Computed values

| formula | symmetry | case | functional | remark | result |
|---|---|---|---|---|---|
| α-tin | Fd3̄m, #227 | - | hybrid DFT (HSE06) | - | density of states within about 0.2 eV of the Fermi energy 0.010 states/eV per atom |
| BaAu2GaGe | I-4m2 | -2.25% biaxial strain in the (110) plane | DFT (r2SCAN) | - | frequency of the lowest Γ-point optical mode (negative values denote imaginary frequencies) 55.30 cm^-1 |
| PtCu₂Nb | P4/mmm, #123 | - | PET-MAD-S 1.6 (machine-learned potential) | - | frequency of the lowest Γ-point optical mode (negative values denote imaginary frequencies) 65.65 cm^-1 |
| NiCa₂Te₄O₁₀Cl₂ | P1̄, #2 | - | hybrid DFT (HSE06) | - | ε_inf 3.74; refractive index (RI) 1.93; birefringence 0.222; sub-gap reflectivity R 0.101; high-frequency polarizability α∞ 35.9 Å³ per formula unit |
| Ga₄Cu₃PdCa₂ | P4̄m2, #115 | - | DFT (r2SCAN) | - | bare Drude plasma energy 5.87 eV; minimum unscreened plasma energy over polarizations 4.19 eV; lowest plasmon energy ħω_pl 13.11 eV; −ε′/ε″ (633 nm) 1.2; αs (opaque sample) 25 %; T_lum (film thickness 10 nm) 33 % |
| HfYN₂ | R3̄m, #166 | - | SCAN+rVV10 | - | density of states within about 0.2 eV of the Fermi energy 0.211 states/eV per atom; mean Fermi speed 9.182 10⁵ m/s |
| AlCoFeGe | F4̄3m, #216 | - | DFT (r2SCAN) | - | ħω_p 3.61 eV; √⟨v_F²⟩ 5.53 ×10⁵ m/s; λ × ρ0 21.7 ×10⁻¹⁶ Ω m² |
| crystalline TaVN2 on amorphous HfSiO4 | - | - | r²SCAN with HSE06 band edges | a learned potential made the glass; doubtful | hole barrier height 4.755 eV |
| Cu₄PtCa | P6̄m2, #187 | - | DFT (r2SCAN) | - | G-modulus 49.2 GPa; Young's modulus 130 GPa; lateral contraction ratio ν 0.32; ρ 8.82 g cm⁻³; bulk modulus 119 GPa; A^U 0.12 |
| Zn₆TiSc₂ | P6/mmm, #191 | - | DFT (r2SCAN) | - | optical dielectric constant (real part, 633 nm) -4.4; ε2 at 633 nm 15 |
| a-Hf₀.₈Si₀.₂O₂/gallium nitride interface | - | - | r²SCAN with hybrid band edges | a learned potential made the glass | valence band lineup (semiconductor measured from the insulator) 1.189 eV |
| Ni₅Th₃ | P6̄2m, #189 | - | DFT (r2SCAN) | - | ħω_p 3.46 eV; √⟨v_F²⟩ 3.92 ×10⁵ m/s; λ × ρ0 17.5 ×10⁻¹⁶ Ω m²; lowest Drude plasma frequency 3.07 eV; max. plasma freq. 4.14 eV; ρ0λ along the best axis 12.1 ×10⁻¹⁶ Ω m² |
| PuYTe₂ | R3̄m, #166 | - | r²SCAN+rVV10 | - | absolute local spin moment on Pu including SOC 5.16 μ_B; total spin magnetization with SOC 5.65 μB per formula unit |
| silver metagermanate | P2₁2₁2₁, #19 | Ge-site vacancy, in equilibrium with the phases into which the crystal would decompose | r²SCAN with HSE06 band edges | - | formation energy at the VBM for charge state +1 2.99 eV; formation energy at the VBM for charge state -1 4.10 eV; formation energy at the VBM for charge state -2 5.85 eV; formation energy at the VBM for charge state -3 6.72 eV |
| alpha-cristobalite germania | - | holes | r²SCAN+SOC | - | thermoelectric power (TEP) at 600 K with doping of 1e+18 per cubic centimetre 788 uV/K; thermoelectric power (TEP) at 600 K with doping of 1e+19 per cubic centimetre 590 uV/K; thermoelectric power (TEP) at 600 K with doping of 1e+20 per cubic centimetre 394 uV/K; thermoelectric power (TEP) at 600 K with doping of 1e+21 per cubic centimetre 217 uV/K |
| Zn₂CdLiF₈ | C2/m, #12 | - | DFT (r2SCAN) | - | average net Bader charge per Li atom 0.93 e; average net Bader charge per Cd atom 1.57 e; average net Bader charge per Zn atom 1.63 e; average net Bader charge per F atom -0.72 e |
| Gd4Hf3O12 | P-1 | - | r²SCAN and HSE06 | - | ε_inf 4.00; lattice contribution to the static dielectric constant 14.9; refractive index (RI) 2.00; birefringence 0.030; sub-gap reflectivity R 0.111; high-frequency polarizability α∞ 30.5 Å³ per formula unit |
| Co₄Hf₃Ge₂Si₂ | Immm, #71 | - | DFT (r2SCAN) | - | formation enthalpy -0.67 eV per atom |
| CuPdSrAsSb | P4/nmm, #129 | - | PET-OMat-S (machine-learned potential) | without LO-TO splitting | top zone-centre optical mode 185 cm^-1 |
| SnNi₆Mn | P6̄m2, #187 | - | DFT (r2SCAN) | - | absolute local spin moment on Mn including SOC 3.78 μ_B; absolute local spin moment on Ni including SOC 0.55 μ_B; total spin magnetization with SOC 6.79 μB per formula unit |
| InLa₂Si₂ | P4/mbm, #127 | - | DFT (r2SCAN) | - | (ρλ)_max (worst transport axis) 28.5 ×10⁻¹⁶ Ω m² |
| Zn₂Si₂SbAs₃ | C2, #5 | - | DFT (r2SCAN) | - | εs 13.5 |
| scheelite-type hafnium silicate | - | - | DFT (r2SCAN) | - | heat capacity per unit mass at constant volume and 298 K 0.362 J g⁻¹ K⁻¹ |
| MgMoO₄·H₂O | P1̄, #2 | Mo on the Mg site | r²SCAN with HSE06 band edges | - | (0/-) thermodynamic transition level above the valence band edge 5.25 eV; (0/-) thermodynamic transition level below the conduction band edge 0.44 eV |
| β-silicon nitride | - | C-P pair (C_N–P_Si) | DFT (r2SCAN) | - | ΔE relative to the closest pair (lowest found, q = 0, d = 3.11 Å) 1.06 eV; ΔE relative to the closest pair (lowest found, q = 0, d = 3.3 Å) 1.01 eV; ΔE relative to the closest pair (lowest found, q = 0, d = 3.38 Å) 0.99 eV; ΔE relative to the closest pair (lowest found, q = 0, d = 3.58 Å) 1.02 eV |
| ScNaTe₂ | R3̄m, #166 | - | hybrid DFT (HSE06) | - | theoretical minimum direct energy gap 2.15 eV |
| SrAu3Ga2 | C2/m | - | DFT (r2SCAN) | - | N_4d(EF) of Sr in states/(eV·Sr atom) 0.35; N_5d(EF) of Au in states/(eV·Au atom) 0.091; N_4s(EF) of Ga in states/(eV·Ga atom) 0.060; N_4p(EF) of Ga in states/(eV·Ga atom) 0.53 |
| ZnCuLiMg | F4̄3m, #216 | - | DFT (PBEsol) | - | frequency of the lowest Γ-point optical mode (negative values denote imaginary frequencies) 96.68 cm^-1 |
| CuAg₂AsO₄ | P1, #1 | Cu on the As site, in the growth that favours it most | r²SCAN with HSE06 band edges | further charges may be stable | formation energy at the VBM for charge state -1 4.15 eV; formation energy at the VBM for charge state -2 5.72 eV |
| TiK₂Si₆O₁₅ | Cc, #9 | - | DFT (r2SCAN) | - | O 2p electron count per atom (filled states) 5.2; band center ε_2p − E_VBM of occupied O states -2.81 eV |
| GeSi3C | R3m | Co substituting for Si (site 3 of 6), 1 in 18 | DFT (PBEsol) | doubtful: it relaxed to a cell whose proportions differ from the given one's by over 8% | density of states within about 0.4 eV of the Fermi energy 0.201 states/eV per atom |
| BiTi₂Sb | P2₁, #4 | - | vdW-DF-C09 | - | theoretical E_gap 0.00 eV |